Simulation summary

HSE06 run on BaMo6S8 [R-3] finished: minimum electron effective mass m*e,min over all directions = 0.73 m0, largest principal electron effective mass = 0.98 m0, me* (DOS) = 1.9 m0, effective DOS Nc (T = 300 K) = 6.5e+19 per cm³, hole effective mass = 1.3 m0, effective mass of holes mh along the lowest-mass direction = 1.2 m0
HSE06 run on Ba3GaO5 [I4/mcm] finished: minimum electron effective mass m*e,min over all directions = 1.3 m0, largest principal electron effective mass = 5.2 m0, me* (DOS) = 1.4 m0, effective DOS Nc (T = 300 K) = 4e+19 per cm³, hole effective mass = 2.8 m0, effective mass of holes mh along the lowest-mass direction = 2.1 m0
HSE06 + SOC run on BiAsTe3 [P21/m] finished: minimum electron effective mass m*e,min over all directions = 0.34 m0, largest principal electron effective mass = 0.60 m0, me* (DOS) = 0.95 m0, effective DOS Nc (T = 300 K) = 2.3e+19 per cm³, hole effective mass = 0.60 m0, effective mass of holes mh along the lowest-mass direction = 0.40 m0